First-principles data

At the PBE level, Fe3Pt2Ni7 (Pmmm) (remark: another spin order may be lower) shows a magnetic moment of 14.22 μB/formula unit.
At the r2SCAN+rVV10 level, CoGa2VTe6 (P3m1) shows a net moment per formula unit of 0.00 μB.